DFT results

Crystal & Space group & System & Theory & Result \\
\hline
Cs$_3$S$_6$Sc$_2$U & C2/m & - & r2SCAN+rVV10 & resistivity times mean free path along worst axis 716 ×10⁻¹⁶ Ω m²; spin polarisation of current 95 % \\
Na$_3$Sb$_2$ScTe$_6$ & C2/m & - & DFT-HSE06 & computed least direct gap 1.79 eV; computed band gap with spin-orbit coupling 1.47 eV; computed least direct gap with spin-orbit coupling 1.66 eV \\
cubic VN(100)/cubic MgSe$_2$(100) & - & - & r2SCAN+rVV10 & shortest distance across 2.60 Å; interface dipole -0.31 eV \\
CaPb$_3$Se$_4$ & Cmmm & - & r2SCAN+rVV10 & energy of formation -1.07 eV/atom \\
Al$_3$Sc$_{12}$Y & P4/mmm & - & DFT-r2SCAN & plasma frequency 1.88 eV; rms Fermi velocity 1.91 ×10⁵ m/s; resistivity times mean free path 28.6 ×10⁻¹⁶ Ω m²; lowest plasma frequency 1.58 eV; highest plasma frequency 2.02 eV; resistivity times mean free path along best axis 25.4 ×10⁻¹⁶ Ω m² \\
SmHfZr4GeNbO16 & P2221 & temperature: 300 & Boltzmann equation in r2SCAN & mean width of the phonons, as a share of their frequency, at 300 K by the Boltzmann equation in r2SCAN 3.76 %; share of the lattice thermal conductivity that is tunnelling between modes at 300 K by the Boltzmann equation in r2SCAN 54.12 % \\
Fe$_{0.75}$Ni$_{0.25}$TiO$_3$ & R$\bar{3}$ & substitutionally disordered alloy & DFT-HSE06 & computed band gap 2.37 eV \\
Ga$_4$La$_2$MgPt$_3$ & P$\bar{4}$m2 & - & DFT-r2SCAN & states at the Fermi level per eV per atom of its element (La 5d) 0.80; states at the Fermi level per eV per atom of its element (La 4f) 0.081; states at the Fermi level per eV per atom of its element (Pt 5d) 0.28; states at the Fermi level per eV per atom of its element (Ga 4s) 0.032; states at the Fermi level per eV per atom of its element (Ga 4p) 0.57 \\